SrCaRu4As4 (Cmmm, #65); r2SCAN; total magnetic moment 0.00 μB per formula unit
Sc5Sb2Te2 (Cmce, #64); r2SCAN+rVV10; total magnetic moment 0.00 μB per formula unit
K4CaRhNb4O15 (P4/m, #83); SCAN (remark: the magnetic order is undecided); total magnetic moment 1.0 μB per formula unit
Cu2InNiF8 (Cmmm, #65); rev-vdW-DF2 (remark: doubtful: the cells may be in different spin or electronic states, so their differences needn't come from the stated change; another spin order may be lower); total magnetic moment 3.0 μB per formula unit
Co47BeSi23B (Pm, #6); r2SCAN (remark: the magnetic order is undecided); total magnetic moment 34.88 μB per formula unit
MoCoZn (I4mm); r2SCAN; total magnetic moment 0.00 μB per formula unit
VCo3Pd2 (Pmmm, #47); r2SCAN; total magnetic moment 4.30 μB per formula unit
Sr4Sn2Se9 (Pbam, #55); r2SCAN+rVV10; total magnetic moment 0.00 μB per formula unit
In2SiO3 (P1, #1); r2SCAN; total magnetic moment 0.00 μB per formula unit
KLi2Mn6O12 (P-3, #147); r2SCAN (remark: another spin order may be lower); total magnetic moment 21.0 μB per formula unit
CsNaSn2 (I4_1/acd, #142); r2SCAN; total magnetic moment 0.00 μB per formula unit
SrZn2N2 (P-3m1, #164); HSE06; total magnetic moment 0.00 μB per formula unit
HfMn2Ni9 (P4/mmm, #123); HSE06; total magnetic moment 12.46 μB per formula unit
LiSi3As3 (P6_3/m, #176); r2SCAN+rVV10; total magnetic moment 0.00 μB per formula unit
LuYV2O8 (I-4m2, #119); r2SCAN; total magnetic moment 0.00 μB per formula unit
Li2NiO2 (P-3m1, #164); r2SCAN+U; total magnetic moment 0.00 μB per formula unit